Ti$_6$CoNi (No. 139)
functional: r2SCAN
elastic shear modulus: 60.4 GPa
Young's modulus E: 156 GPa
Poisson coefficient: 0.29
theoretical density: 5.53 g/cc
bulk modulus (K): 124 GPa
universal anisotropy: 0.76